{"formula": "LiGdAg15Al7B8O32", "sg": "P1", "xc": "r2SCAN meta-GGA", "remark": "the magnetic order is undecided", "largest atomic moment [μB]": 6.82, "magnetisation [T]": 0.12, "lead of parallel spins over the best other order [meV per magnetic atom]": 0.0}
{"formula": "intermetallic LaYAu4", "sg": "C2/m", "xc": "r2SCAN meta-GGA", "interband ε2 (3 eV)": 10, "interband ε2 (5 eV)": 8.1}